Computed values

Cs2TiCl2F4 in #12 by r²SCAN+rVV10 -> mean Bader charge on cesium atoms 0.91 e, mean Bader charge on titanium atoms 2.41 e, mean Bader charge on chlorine atoms -0.67 e, mean Bader charge on fluorine atoms -0.72 e
Li3UN3 in #107 by HSE -> heat of formation -1.01 eV atom⁻¹